Computed values

According to HSE12s, ScAg$_{2}$Ga$_{2}$ (I4/mmm, tetragonal) (remark: doubtful: the cell is unstable against strain in DFT) has an elastic constant C11 of 45.74 GPa, an elastic constant C12 of 136.7 GPa, an elastic constant C13 of 69.57 GPa, an elastic constant C33 of 124.5 GPa and an elastic constant C44 of 30.82 GPa.
According to SevenNet-0 (machine-learned potential), Fe$_{2}$Co$_{3}$Ni$_{2}$ (R3m, rhombohedral) has an elastic constant C11 of 469.1 GPa, an elastic constant C12 of 318.1 GPa, an elastic constant C13 of 247.3 GPa, an elastic constant C33 of 450.1 GPa and an elastic constant C44 of -55.79 GPa.
According to PET-OMat-S (machine-learned potential), RuCuPtAl (F-43m) has an elastic constant C11 of 144.9 GPa, an elastic constant C12 of 198.8 GPa and an elastic constant C44 of 42.78 GPa.
At the r2SCAN level, IrSi (Pm-3m, cubic) (on the lattice of CoSi) (remark: doubtful) shows an elastic constant C11 of 363.6 GPa.
At the PBEsol level, MgCrSi4O10 (P4/ncc) (remark: doubtful: the cell is unstable against strain in DFT) shows an elastic constant C11 of 219.6 GPa, an elastic constant C12 of 100.4 GPa, an elastic constant C13 of 61.12 GPa, an elastic constant C33 of 174.3 GPa and an elastic constant C44 of -13.84 GPa.
According to PET-OMat-S (machine-learned potential), CaMg$_{2}$Ga$_{2}$ (I4/mmm, tetragonal) has an elastic constant C11 of 43.83 GPa, an elastic constant C12 of 45.07 GPa, an elastic constant C13 of 23.74 GPa, an elastic constant C33 of 89.16 GPa and an elastic constant C44 of 30.56 GPa.
According to PET-OMat-S (machine-learned potential), Ni$_{4}$CrSe$_{8}$ (F-43m, cubic) (remark: not the ground state) has an elastic constant C11 of 4.31 GPa, an elastic constant C12 of 8.41 GPa and an elastic constant C44 of 1.44 GPa.
According to PBEsol, Y2BiN2 (I4/mmm) (remark: doubtful: the cell is unstable against strain in DFT) has an elastic constant C11 of 25.55 GPa, an elastic constant C12 of 65.71 GPa, an elastic constant C13 of 35.37 GPa, an elastic constant C33 of 18.96 GPa and an elastic constant C44 of 10.00 GPa.
At the PBEsol level, W$_{3}$Rh$_{2}$Pt (P3m1, trigonal) (remark: doubtful: the cell is unstable against strain in DFT) shows an elastic constant C11 of 430.9 GPa, an elastic constant C12 of 295.4 GPa, an elastic constant C13 of 170.1 GPa, an elastic constant C33 of 548.7 GPa and an elastic constant C44 of -57.29 GPa.